Computed values

Pt2Er3 [No. 140] by DFT-r2SCAN → cell volume V (Z = 16) 1806 Å³
VZr3N4 [No. 25] by r2SCAN+D3(BJ)-ATM → unit-cell volume 89.18 Å³, number of formula units Z 1
BeZrCTe [R3m] by rev-vdW-DF2 → conventional cell volume (hexagonal axes, 12 atoms) 200.7 Å³
Pb4SeSTe2 [No. 10] by MACE-MPA-0 (machine-learned potential) → unit cell volume (8 atoms) 256.3 Å³
Li4GaBr5 [I4/m] by DFT-HSE06 → unit cell volume 463.9 Å³, number of formula units Z 2, volume per atom 23.20 Å³
Ni2Li2Si [No. 141] by DFT-r2SCAN → volume of the unit cell (20 atoms) 254.2 Å³
Tl2Se [No. 164] by DFT (LDA) (remark: doubtful: it relaxed to a cell whose proportions differ from the given one's by over 8%) → volume of the unit cell 88.41 Å³, number of atoms in the cell 3
TiZrHf2N4 [No. 65] by PET-MAD-S 1.6 (machine-learned potential) → cell volume V 180.1 Å³, number of formula units Z 2